Calculated properties

crystal; space group; case; method; remark; result
VAlO₄; P6₃mc, no. 186; holes; r²SCAN + SOC; -; "maximum power factor per unit relaxation time (PF/τ) at 300 K 34 ×10¹⁰ W/(m K² s); maximum power factor per unit relaxation time (PF/τ) at 600 K 55 ×10¹⁰ W/(m K² s); maximum power factor per unit relaxation time (PF/τ) at 900 K 66 ×10¹⁰ W/(m K² s)"
ZnCaBaSb₂; Cmc2₁, no. 36; holes; HSE06 + SOC; -; maximum S²σ/τ at 300 K for abs(S) ≥ 100 μV/K 2.8 ×10¹⁰ W/(m K² s)
pyrochlore Ti₂Lu₂O₇; Fd-3m, no. 227; holes; r²SCAN + SOC; -; "maximum power factor per unit relaxation time (PF/τ) at 300 K 30 ×10¹⁰ W/(m K² s); maximum power factor per unit relaxation time (PF/τ) at 600 K 49 ×10¹⁰ W/(m K² s); maximum power factor per unit relaxation time (PF/τ) at 900 K 50 ×10¹⁰ W/(m K² s)"
ZrSe₂; R-3m, no. 166; conduction electrons; HSE06 + SOC; -; "maximum power factor per unit relaxation time (PF/τ) at 300 K 14 ×10¹⁰ W/(m K² s); maximum power factor per unit relaxation time (PF/τ) at 600 K 39 ×10¹⁰ W/(m K² s); maximum power factor per unit relaxation time (PF/τ) at 900 K 71 ×10¹⁰ W/(m K² s)"
Al₄GaP₅; Imm2, no. 44; holes; HSE06 + SOC; -; "maximum power factor per unit relaxation time (PF/τ) at 300 K 19 ×10¹⁰ W/(m K² s); maximum power factor per unit relaxation time (PF/τ) at 600 K 49 ×10¹⁰ W/(m K² s); maximum power factor per unit relaxation time (PF/τ) at 900 K 83 ×10¹⁰ W/(m K² s)"
ZrSe3; Cmcm; electrons; HSE06 + SOC; -; "maximum power factor per unit relaxation time (PF/τ) at 300 K 21 ×10¹⁰ W/(m K² s); maximum power factor per unit relaxation time (PF/τ) at 600 K 51 ×10¹⁰ W/(m K² s); maximum power factor per unit relaxation time (PF/τ) at 900 K 100 ×10¹⁰ W/(m K² s)"
Sc₂Ag₂Sr₃O₅S₂; I4/mmm, no. 139; holes; HSE06 + SOC; -; "maximum power factor per unit relaxation time (PF/τ) at 300 K 11 ×10¹⁰ W/(m K² s); maximum power factor per unit relaxation time (PF/τ) at 600 K 18 ×10¹⁰ W/(m K² s); maximum power factor per unit relaxation time (PF/τ) at 900 K 23 ×10¹⁰ W/(m K² s)"
Sr2Al2GeO7; P21; holes; r²SCAN + SOC; The holes are so heavy that they may hop rather than move in bands, which the calculation assumes; "maximum power factor per unit relaxation time (PF/τ) at 300 K 7.6 ×10¹⁰ W/(m K² s); maximum power factor per unit relaxation time (PF/τ) at 600 K 8.5 ×10¹⁰ W/(m K² s); maximum power factor per unit relaxation time (PF/τ) at 900 K 8.3 ×10¹⁰ W/(m K² s)"
V₄Ag₂CaO₁₂; P4/nbm, no. 125; holes; HSE06 + SOC; The holes are so heavy that they may hop rather than move in bands, which the calculation assumes; "maximum power factor per unit relaxation time (PF/τ) at 300 K 4.3 ×10¹⁰ W/(m K² s); maximum power factor per unit relaxation time (PF/τ) at 600 K 5.4 ×10¹⁰ W/(m K² s); maximum power factor per unit relaxation time (PF/τ) at 900 K 5.1 ×10¹⁰ W/(m K² s)"
BeSe; P42/mnm; electrons; r²SCAN + SOC; -; "maximum S²σ/τ at 600 K for abs(S) ≥ 100 μV/K 16 ×10¹⁰ W/(m K² s); maximum S²σ/τ at 900 K for abs(S) ≥ 100 μV/K 39 ×10¹⁰ W/(m K² s)"
CdCu₂GeTeSe₃; Cm, no. 8; conduction electrons; HSE06 + SOC; -; "maximum S²σ/τ at 300 K for abs(S) ≥ 100 μV/K 1.1 ×10¹⁰ W/(m K² s); maximum S²σ/τ at 600 K for abs(S) ≥ 100 μV/K 7.6 ×10¹⁰ W/(m K² s); maximum S²σ/τ at 900 K for abs(S) ≥ 100 μV/K 18 ×10¹⁰ W/(m K² s)"
Rb2LiPO4; Cmc21; electrons; HSE06 + SOC; -; "maximum power factor per unit relaxation time (PF/τ) at 300 K 2.8 ×10¹⁰ W/(m K² s); maximum power factor per unit relaxation time (PF/τ) at 600 K 7.9 ×10¹⁰ W/(m K² s); maximum power factor per unit relaxation time (PF/τ) at 900 K 14 ×10¹⁰ W/(m K² s)"
TaAgO₃; R-3c, no. 167; conduction electrons; HSE06 + SOC; -; "maximum power factor per unit relaxation time (PF/τ) at 300 K 30 ×10¹⁰ W/(m K² s); maximum power factor per unit relaxation time (PF/τ) at 600 K 71 ×10¹⁰ W/(m K² s); maximum power factor per unit relaxation time (PF/τ) at 900 K 110 ×10¹⁰ W/(m K² s)"
InMo3Te3; P63/m; electrons; r²SCAN + SOC; The undoped crystal's own electrons and holes change the coefficient by 10 μV/K or more up to 10²⁰ per cm³ at 300 K, up to 10²¹ at 600 K and up to 10²¹ at 900 K, and the second set's often at heavier doping and lower temperature too. Those values, of which some even have their sign reversed, hang on the overlap, and on giving electrons and holes the same relaxation time. r2SCAN can close a real gap; "maximum power factor per unit relaxation time (PF/τ) at 300 K 2.9 ×10¹⁰ W/(m K² s); maximum power factor per unit relaxation time (PF/τ) at 600 K 1.2 ×10¹⁰ W/(m K² s); maximum power factor per unit relaxation time (PF/τ) at 900 K 2.5 ×10¹⁰ W/(m K² s)"
Rb2PtH4; P42/mnm; electrons; r²SCAN + SOC; -; "maximum power factor per unit relaxation time (PF/τ) at 300 K 16 ×10¹⁰ W/(m K² s); maximum power factor per unit relaxation time (PF/τ) at 600 K 32 ×10¹⁰ W/(m K² s); maximum power factor per unit relaxation time (PF/τ) at 900 K 42 ×10¹⁰ W/(m K² s)"
Sr2CaTeO6; P21/c; holes; r²SCAN + SOC; The holes are so heavy that they may hop rather than move in bands, which the calculation assumes; "maximum power factor per unit relaxation time (PF/τ) at 300 K 12 ×10¹⁰ W/(m K² s); maximum power factor per unit relaxation time (PF/τ) at 600 K 14 ×10¹⁰ W/(m K² s); maximum power factor per unit relaxation time (PF/τ) at 900 K 16 ×10¹⁰ W/(m K² s)"